We ran r2SCAN+U on Mn3NiO16P4 (Pm) and found that its bulk modulus B0 is 66 GPa.
When OS4Zn5 (Cmc21) is calculated with DFT-r2SCAN, the bulk modulus B0 is 85 GPa.
We ran MACE-MPA-0 (machine-learned potential) on Fe4PdPt (F-43m) and found that its bulk modulus B0 is 169 GPa.
When Mo17N36Ru (Cm) is calculated with DFT-r2SCAN, the bulk modulus B0 is 344 GPa.
We ran DFT-r2SCAN on CuPrS2 (P21/c) and found that its bulk modulus B0 is 78 GPa.
When AgTe3 (Im-3m) is calculated with r2SCAN+rVV10, the bulk modulus B0 is 60 GPa.
When MnMoO6Te (P21212) is calculated with DFT-r2SCAN, the bulk modulus B0 is 56 GPa.
When CoNi3 (Pmmm) is calculated with DFT-r2SCAN, the bulk modulus B0 is 222 GPa.
We ran DFT-r2SCAN on B3FeW3 (Cmcm) and found that its bulk modulus B0 is 337 GPa.
When Li2O5Sc2Sr3Te2 (I4/mmm) is calculated with DFT-r2SCAN, the bulk modulus B0 is 74 GPa.
When Fe2Ge2Sm (I4/mmm) is calculated with DFT-r2SCAN, the bulk modulus B0 is 111 GPa.
When Hf3V2Si3 (P63/mcm) is calculated with DFT-r2SCAN, the bulk modulus B0 is 152 GPa.
We ran DFT-r2SCAN on AlHfPd6 (P4/mmm) and found that its bulk modulus B0 is 187 GPa.
We ran PET-OMat-S (machine-learned potential) on AsTeU (P4/nmm) and found that its bulk modulus B0 is 68 GPa.
When AlP2Ti6 (P-62m) is calculated with DFT-r2SCAN, the bulk modulus B0 is 144 GPa.
We ran DFT-r2SCAN on In3La2Zn3 (Pmmm) and found that its bulk modulus B0 is 54 GPa.
We ran WC on Au2BaO2 (I41/amd) and found that its bulk modulus B0 is 75 GPa.
We ran DFT-r2SCAN on RhRuSi2Sr2 (P-4m2) and found that its bulk modulus B0 is 38 GPa.
When LaS2Tl (R-3m) is calculated with MACE-MPA-0 (machine-learned potential), the bulk modulus B0 is 39 GPa.
We ran SevenNet-0 (machine-learned potential) on Bi2InO8Tl (C2/m) and found that its bulk modulus B0 is 33 GPa.
We ran DFT-r2SCAN on Sc7O3N4 (R3) and found that its bulk modulus B0 is 202 GPa.
When MnFeGa (P63/mmc) is calculated with DFT-r2SCAN, the bulk modulus B0 is 147 GPa.
We ran PET-MAD-S 1.6 (machine-learned potential) on CsRhS2 (R-3m) and found that its bulk modulus B0 is 70 GPa.
When Hg3Te4Zn (I-42m) is calculated with r2SCAN+rVV10, the bulk modulus B0 is 45 GPa.
When GaOTi3 (Cmcm) is calculated with DFT-r2SCAN, the bulk modulus B0 is 166 GPa.
We ran r2SCAN+U on F6MgMo (R-3) and found that its bulk modulus B0 is 22 GPa.
We ran DFT-r2SCAN on GaIn4Y5 (P4/mmm) and found that its bulk modulus B0 is 63 GPa.
We ran r2SCAN+U on CuMn2Ti3(PO4)6 (P1) and found that its bulk modulus B0 is 127 GPa.
We ran DFT-r2SCAN on Dy2FeCo3 (R-3m) and found that its bulk modulus B0 is 117 GPa.
When Be4Br6ClI (P1) is calculated with SevenNet-l3i5+D3(BJ) (machine-learned potential), the bulk modulus B0 is 11 GPa.
We ran r2SCAN+rVV10 on Cl3F2Rb2Sb (P-1) and found that its bulk modulus B0 is 21 GPa.
When EuIr2Si2 (I4/mmm) is calculated with DFT-r2SCAN, the bulk modulus B0 is 144 GPa.